With r²SCAN, we obtain for BaSbF<sub>6</sub> (C2/m) (remark: without LO-TO splitting) an ω<sub>max</sub>(Γ) of 535 1/cm. With r2SCAN+rVV10, we obtain for La2NiBi (Pnma) a La 5d partial density of states at the Fermi level per eV per La atom of 0.26, a La 4f partial density of states at the Fermi level per eV per La atom of 0.025, a Ni 3d partial density of states at the Fermi level per eV per Ni atom of 0.12, a Bi 6s partial density of states at the Fermi level per eV per Bi atom of 0.004 and a Bi 6p partial density of states at the Fermi level per eV per Bi atom of 0.051. Calculations on NaZnAsO<sub>4</sub> (I-4) (uniaxial strain ∥ [100]: -1%) with mBJ yield a calculated smallest valence-to-conduction band gap at the same k-point of 5.907 eV. With r²SCAN, we obtain for YPt8 (I4/mmm) an optical absorption per unit volume of a small spherical particle in water between 400 and 700 nm of 16 μm²/μm³ and an optical absorption per unit volume of a small spherical particle in water between 700 and 1350 nm of 3.3 μm²/μm³. With r²SCAN, we obtain for Ti<sub>6</sub>RhAs<sub>2</sub> (P-62m) a modulus of rigidity of 78.4 GPa, a Young's modulus of 200 GPa, a Poisson ratio (ν) of 0.28, a density of 6.21 g/cm^3, an inverse volume compressibility of 149 GPa and a universal anisotropy of 0.13. Calculations on Sc<sub>2</sub>NbB<sub>5</sub> (Cmcm) with r²SCAN yield a K<sub>0</sub> of 218 GPa. Calculations on TiRu<sub>3</sub> (Pm-3m) with r²SCAN yield a heat of formation of -0.2 eV/atom. With r²SCAN, we obtain for Ta<sub>4</sub>VMo (P4/mmm) a density of 14.2 g/cm^3. With r2SCAN+rVV10, we obtain for the As<sub>2</sub>Te<sub>3</sub> (001)/LuNbO<sub>4</sub> (110) interface an ideal work of separation of 0.419 J m-2, a closest atomic contact across the interface of 1.97 Å and an interface dipole potential of 0.944 eV. With PET-OMAD-S+D3(BJ) (machine-learned potential), we obtain for BiSb<sub>3</sub>Te<sub>6</sub> (Pm) a lowest ω<sub>opt</sub>(Γ) (< 0 if imaginary) of 46.49 1/cm. Calculations on substitutional zirconium on the lanthanum site (Zr<sub>La</sub>) in LaTa<sub>3</sub>O<sub>9</sub> (Pnma) with r2SCAN with HSE06 band edges (remark: further charges may be stable) yield a number of singly occupied orbitals in the +1 charge state of 0.00 and a number of singly occupied orbitals in the 0 charge state of 1. With r²SCAN, we obtain for Ca(BF4)2 (C2/m) a high-frequency relative permittivity of 1.82, an ε<sub>0</sub> − ε<sub>∞</sub> of 2.04, a refractive index of 1.35, a birefringence magnitude of 0.014, a R (below E<sub>g</sub>) of 0.022 and an electronic polarizability α<sub>e</sub> of 7.25 Å³ per formula unit. Measurements on Ca(BF4)2 (Pbca) find a refractive index of 1.36 (single crystal, at 589 nm, middle principal value) and a size of the birefringence of 0.002 (single crystal, at 589 nm).